La2Ni3ZnGe4 (space group P-4m2) was studied in DFT (r2SCAN), where its interband imaginary permittivity ε″ at 3 eV equals 13 and its interband imaginary permittivity ε″ at 5 eV equals 11.

Within r2SCAN+rVV10, a-In0.6Zn0.4O1.3 (remark: a learned potential made the glass; this method failed its lab check; its conductivities tend to be low) is found to have an AF thermal conductivity at 100 K of 0.453 W/m·K, an AF thermal conductivity at 150 K of 0.584 W/m·K, an AF thermal conductivity at 200 K of 0.673 W/m·K, an AF thermal conductivity at 250 K of 0.733 W/m·K, an AF thermal conductivity at 400 K of 0.822 W/m·K and an AF thermal conductivity at 500 K of 0.848 W/m·K.